r²SCAN+rVV10 gives Ba3Te2Se (P-3m1) a VB1–VB2 splitting of 0.00 eV.
r²SCAN and r²SCAN+rVV10 predicts that C2H4AgN5O5 (Cc) has a largest electro-optic tensor element rij of 5.27 pm/V, a maximum n³r of 28.5 pm/V and a largest electro-optic n³r normalised to the permittivity along the field of 4.95 pm/V.
r²SCAN+rVV10 predicts that C14H30CuN8O2S2 (P-1) has an energy separation between the spin-up and spin-down valence band maxima of 0.51 eV and a fully spin-polarised energy range at the bottom of the conduction band of 2.77 eV.
DFT (r2SCAN) predicts that NaPuMoO4(SO4) (I-4) has an in-plane (ab) hole effective mass of 26 m_e.
In experiments on KTaO3 (Pm-3m), the bulk modulus is 235 GPa (cubic perovskite, adiabatic). revTPSS gives KTaO3 (Pm-3m) a bulk modulus K of 200 GPa.
DFT (r2SCAN) gives PtAu2Al6 (Immm) a reflectance (λ = 450 nm) of 14 %, a reflectance (λ = 550 nm) of 78 %, a reflectance (λ = 633 nm) of 88 % and a reflectance (λ = 650 nm) of 89 %.
DFT (r2SCAN) gives SrCr3Ga5 (P4/nmm) a largest atomic magnetic moment of 3.42 μB and a ferromagnetic stabilization energy relative to the lowest competing magnetic order of -186 meV per magnetic atom.
In the lab, unstrained VC0.5 (alloy, orthorhombic, Pbcn) shows a band gap of 0 eV (a metal, no gap). DFT (r2SCAN) predicts that CV2 (P-3m1) ((11-20) plane strained biaxially by -1%) has a calculated band gap Eg of 0.00 eV.
DFT-LDA gives PdNiAgIn2 (P3m1) a cell volume per atom of 17.2 Å³ per atom.
r²SCAN+rVV10 predicts that Ba3AlS4Cl (Pnma) has a F_vib(50 K) of 32 meV/atom, a F_vib(100 K) of 27 meV/atom, a F_vib(200 K) of 6 meV/atom, a F_vib(298 K) of -26 meV/atom, a F_vib(600 K) of -167 meV/atom and a F_vib(1000 K) of -412 meV/atom.
DFT (r2SCAN) gives NbPd2Pt9 (P4/mmm) a Nb–Pt nearest-neighbor distance of 2.76 Å, a smallest platinum–platinum separation d_min of 2.76 Å and a Pd–Pt nearest-neighbor distance of 2.77 Å.
PET-MAD-S 1.6 (machine-learned potential) gives AuLi4 (I4/mmm) (on the lattice of AuMg4) (remark: doubtful: it relaxed to a cell whose proportions differ from the given one's by over 8%) a lowest optical phonon frequency at Γ (imaginary shown as negative) of 67.31 1/cm.
r²SCAN+U shifted to the HSE06 gap gives NiInF6 (P-1) a lowest photon energy with direct absorption coefficient α_dir ≥ 1 μm⁻¹ of 3.09 eV, a calculated absorption onset energy minus bandgap of 0.22 eV, an optical absorption coefficient for vertical transitions at a wavelength of 589 nm of 0.00 per μm and a theoretical maximum power conversion efficiency of a 0.5 μm thick solar cell from direct absorption of 2.3 %.
DFT (r2SCAN) gives Ti3Mn3GeSi2 (P-62m) a Ti 3d projected DOS at the Fermi level (states/eV per Ti atom) of 0.58, a Mn 3d projected DOS at the Fermi level (states/eV per Mn atom) of 0.37, a Ge 4s projected DOS at the Fermi level (states/eV per Ge atom) of 0.017, a Ge 4p projected DOS at the Fermi level (states/eV per Ge atom) of 0.32 and a Si 3p projected DOS at the Fermi level (states/eV per Si atom) of 0.15.
hybrid DFT (HSE06) gives the (Zr_Si–Na_i) defect complex in alpha-quartz SiO2 a metastable E(+/0) - E_VBM of 6.47 eV and a metastable E_CBM - E(+/0) of 1.31 eV.
DFT (PBEsol) predicts that Li2Ga (Cmcm) (+1% [010] uniaxial strain) has a lowest optical phonon frequency at Γ (imaginary shown as negative) of 73.89 1/cm.